Task: estimate the r²SCAN result for Ca2MgNi3As4 [P-4m2, No. 115].
Answer: R(450 nm) 35 %, R(550 nm) 27 %, R(633 nm) 31 % and R(650 nm) 36 %

Task: estimate the r²SCAN result for Y2PdAu [Amm2, No. 38].
Answer: R(450 nm) 45 %, R(550 nm) 51 %, R(633 nm) 53 % and R(650 nm) 55 %

Task: estimate the r²SCAN result for MgAu5 [P-62m, No. 189].
Answer: R(450 nm) 53 %, R(550 nm) 80 %, R(633 nm) 85 % and R(650 nm) 85 %

Q: What does r²SCAN give for Sc4RuCu [P4/mmm]?
A: The R(450 nm) is 39 %, the R(550 nm) is 42 %, the R(633 nm) is 53 % and the R(650 nm) is 55 %.

Task: estimate the r2SCAN+rVV10 result for Ba4GaAs4 [P42/nmc, No. 137].
Answer: R(450 nm) 27 %, R(550 nm) 28 %, R(633 nm) 27 % and R(650 nm) 26 %

Q: What does r2SCAN+rVV10 give for GeSb4Se4 [P-3m1]?
A: The R(450 nm) is 61 %, the R(550 nm) is 63 %, the R(633 nm) is 60 % and the R(650 nm) is 60 %.

Q: What does r²SCAN give for Ti2Mo2C3 [C2/m]?
A: The R(450 nm) is 47 %, the R(550 nm) is 54 %, the R(633 nm) is 56 % and the R(650 nm) is 57 %.

Task: estimate the r²SCAN result for Ru2NbSn [I4/mmm, No. 139].
Answer: R(450 nm) 61 %, R(550 nm) 57 %, R(633 nm) 53 % and R(650 nm) 53 %

Q: What does r2SCAN+rVV10 give for Pr2BiN [P4/nmm]?
A: The R(450 nm) is 39 %, the R(550 nm) is 39 %, the R(633 nm) is 37 % and the R(650 nm) is 37 %.

Task: estimate the r²SCAN result for V3WMn2 [P4/mmm, No. 123].
Answer: R(450 nm) 53 %, R(550 nm) 55 %, R(633 nm) 59 % and R(650 nm) 59 %

Task: estimate the r²SCAN result for La4Pt2Au [I41/amd, No. 141].
Answer: R(450 nm) 40 %, R(550 nm) 58 %, R(633 nm) 64 % and R(650 nm) 66 %

Task: estimate the r2SCAN+rVV10 result for BiIn4Te3 [I4/mmm].
Answer: R(450 nm) 62 %, R(550 nm) 53 %, R(633 nm) 51 % and R(650 nm) 51 %

Task: estimate the r²SCAN result for Ti2CrRh [P4/mmm, No. 123].
Answer: R(450 nm) 55 %, R(550 nm) 55 %, R(633 nm) 56 % and R(650 nm) 57 %

Q: What does r²SCAN give for TiNi7Sb2As2 [I4/mmm, No. 139]?
A: The R(450 nm) is 56 %, the R(550 nm) is 62 %, the R(633 nm) is 64 % and the R(650 nm) is 66 %.

Q: What does r²SCAN give for half-Heusler NiZnSb?
A: The R(450 nm) is 61 %, the R(550 nm) is 43 %, the R(633 nm) is 37 % and the R(650 nm) is 36 %.

Task: estimate the r²SCAN result for Y3Cu4Si2 [P-62m, No. 189].
Answer: R(450 nm) 49 %, R(550 nm) 46 %, R(633 nm) 45 % and R(650 nm) 46 %

Q: What does r²SCAN give for Ti2RhSi2 [C2/m, No. 12]?
A: The R(450 nm) is 51 %, the R(550 nm) is 53 %, the R(633 nm) is 54 % and the R(650 nm) is 54 %.

Task: estimate the r²SCAN result for MnNi3Ge2 [P63/mmc, No. 194].
Answer: R(450 nm) 44 %, R(550 nm) 51 %, R(633 nm) 59 % and R(650 nm) 60 %

Task: estimate the r²SCAN result for Er3Ag3Ga8 [Immm, No. 71].
Answer: R(450 nm) 60 %, R(550 nm) 60 %, R(633 nm) 61 % and R(650 nm) 60 %

Q: What does r²SCAN give for Ti5Ge2As2 [Cmce, No. 64]?
A: The R(450 nm) is 43 %, the R(550 nm) is 42 %, the R(633 nm) is 47 % and the R(650 nm) is 48 %.

Task: estimate the r²SCAN result for La2Mg3Zn3Ge3 [P-62m, No. 189].
Answer: R(450 nm) 53 %, R(550 nm) 60 %, R(633 nm) 58 % and R(650 nm) 57 %

Task: estimate the r²SCAN result for CeSi [Pnma, No. 62].
Answer: R(450 nm) 46 %, R(550 nm) 44 %, R(633 nm) 44 % and R(650 nm) 44 %

Task: estimate the r²SCAN result for Zn2Sb [C2/m, No. 12].
Answer: R(450 nm) 69 %, R(550 nm) 69 %, R(633 nm) 70 % and R(650 nm) 69 %

Task: estimate the r2SCAN+rVV10 result for Sr2CaIn2Bi4 [C2/m, No. 12].
Answer: R(450 nm) 49 %, R(550 nm) 42 %, R(633 nm) 42 % and R(650 nm) 42 %